When GaAu₈K₄ (#12) is calculated with r2SCAN meta-GGA, the unscreened plasma frequency is 2.80 eV, the vF,rms is 5.76 ×10⁵ m/s, the ρλ is 39.1 ×10⁻¹⁶ Ω m², the minimum plasma energy ħω_p is 1.76 eV, the Drude plasma energy (maximum over directions) is 4.07 eV and the ρ0λ along the best axis is 21.2 ×10⁻¹⁶ Ω m².

We ran r²SCAN+U on Sr2NiSbO6 (C2/m) and found that its unscreened plasma frequency is 0.23 eV, its vF,rms is 1.31 ×10⁵ m/s, its minimum plasma energy ħω_p is 0.17 eV, its Drude plasma energy (maximum over directions) is 0.32 eV, its ρ0λ along the best axis is 768 ×10⁻¹⁶ Ω m² and its spin polarisation of the current is 100 %.

When Sc2Ti4Ge3C3 (C2/c) is calculated with r2SCAN meta-GGA, the unscreened plasma frequency is 3.26 eV, the vF,rms is 4.01 ×10⁵ m/s, the ρλ is 19.7 ×10⁻¹⁶ Ω m², the minimum plasma energy ħω_p is 2.09 eV, the Drude plasma energy (maximum over directions) is 3.75 eV and the ρ0λ along the best axis is 15.5 ×10⁻¹⁶ Ω m².

We ran r2SCAN meta-GGA on RhLaN₃ (#65) and found that its unscreened plasma frequency is 2.59 eV, its vF,rms is 4.33 ×10⁵ m/s, its ρλ is 34.7 ×10⁻¹⁶ Ω m², its minimum plasma energy ħω_p is 2.08 eV, its Drude plasma energy (maximum over directions) is 3.34 eV and its ρ0λ along the best axis is 25.3 ×10⁻¹⁶ Ω m².

We ran r²SCAN+rVV10 on Sr3Rh2Pd2Sb4 (P-3m1) and found that its unscreened plasma frequency is 4.27 eV, its vF,rms is 6.02 ×10⁵ m/s, its ρλ is 18.5 ×10⁻¹⁶ Ω m², its minimum plasma energy ħω_p is 0.43 eV, its Drude plasma energy (maximum over directions) is 5.22 eV and its ρ0λ along the best axis is 12.4 ×10⁻¹⁶ Ω m².

We ran r2SCAN meta-GGA on SnPd₅Se (#123) and found that its unscreened plasma frequency is 4.29 eV, its vF,rms is 4.18 ×10⁵ m/s, its ρλ is 12.4 ×10⁻¹⁶ Ω m², its minimum plasma energy ħω_p is 4.15 eV, its Drude plasma energy (maximum over directions) is 4.56 eV and its ρ0λ along the best axis is 12.1 ×10⁻¹⁶ Ω m².

We ran r2SCAN meta-GGA on Ga₂Co₇Y₃ (#166) and found that its unscreened plasma frequency is 1.83 eV, its vF,rms is 1.79 ×10⁵ m/s, its ρλ is 28.5 ×10⁻¹⁶ Ω m², its minimum plasma energy ħω_p is 1.79 eV, its Drude plasma energy (maximum over directions) is 1.92 eV and its ρ0λ along the best axis is 27.5 ×10⁻¹⁶ Ω m².

We ran r2SCAN meta-GGA on zirconium cobalt hydride (#63) and found that its unscreened plasma frequency is 2.04 eV, its vF,rms is 2.51 ×10⁵ m/s, its ρλ is 34.7 ×10⁻¹⁶ Ω m², its minimum plasma energy ħω_p is 1.69 eV, its Drude plasma energy (maximum over directions) is 2.37 eV and its ρ0λ along the best axis is 25.5 ×10⁻¹⁶ Ω m².

We ran r2SCAN meta-GGA on Mn₇Ta₆ (#166) and found that its unscreened plasma frequency is 1.57 eV, its vF,rms is 1.34 ×10⁵ m/s, its ρλ is 29.1 ×10⁻¹⁶ Ω m², its minimum plasma energy ħω_p is 1.55 eV, its Drude plasma energy (maximum over directions) is 1.61 eV and its ρ0λ along the best axis is 27.7 ×10⁻¹⁶ Ω m².

When ScLa₅ (#65) is calculated with r2SCAN meta-GGA, the unscreened plasma frequency is 3.02 eV, the vF,rms is 3.32 ×10⁵ m/s, the ρλ is 19.0 ×10⁻¹⁶ Ω m², the minimum plasma energy ħω_p is 2.56 eV, the Drude plasma energy (maximum over directions) is 3.30 eV and the ρ0λ along the best axis is 16.0 ×10⁻¹⁶ Ω m².

We ran r²SCAN+rVV10 on Bi₂Pd₂Ba (#11) and found that its unscreened plasma frequency is 3.94 eV, its vF,rms is 5.60 ×10⁵ m/s, its ρλ is 18.9 ×10⁻¹⁶ Ω m², its minimum plasma energy ħω_p is 2.34 eV, its Drude plasma energy (maximum over directions) is 4.58 eV and its ρ0λ along the best axis is 14.4 ×10⁻¹⁶ Ω m².

When Ba2ZnAl4Ge3 (P-4m2) is calculated with r2SCAN meta-GGA, the unscreened plasma frequency is 4.50 eV, the vF,rms is 8.48 ×10⁵ m/s, the ρλ is 21.9 ×10⁻¹⁶ Ω m², the minimum plasma energy ħω_p is 1.39 eV, the Drude plasma energy (maximum over directions) is 5.42 eV and the ρ0λ along the best axis is 15.4 ×10⁻¹⁶ Ω m².

We ran r2SCAN meta-GGA on CoYP (#194) and found that its unscreened plasma frequency is 3.85 eV, its vF,rms is 4.57 ×10⁵ m/s, its ρλ is 16.5 ×10⁻¹⁶ Ω m², its minimum plasma energy ħω_p is 1.65 eV, its Drude plasma energy (maximum over directions) is 4.57 eV and its ρ0λ along the best axis is 12.2 ×10⁻¹⁶ Ω m².

We ran r2SCAN meta-GGA on Ir₄YCa (#216) and found that its unscreened plasma frequency is 3.48 eV, its vF,rms is 3.03 ×10⁵ m/s and its ρλ is 13.6 ×10⁻¹⁶ Ω m².

We ran r2SCAN meta-GGA on AlZnAu₂Y (#119) and found that its unscreened plasma frequency is 6.36 eV, its vF,rms is 8.02 ×10⁵ m/s, its ρλ is 10.1 ×10⁻¹⁶ Ω m², its minimum plasma energy ħω_p is 5.32 eV, its Drude plasma energy (maximum over directions) is 6.83 eV and its ρ0λ along the best axis is 8.78 ×10⁻¹⁶ Ω m².

We ran r2SCAN meta-GGA on RhPd₂Sb (#216) and found that its unscreened plasma frequency is 6.03 eV, its vF,rms is 6.20 ×10⁵ m/s and its ρλ is 8.73 ×10⁻¹⁶ Ω m².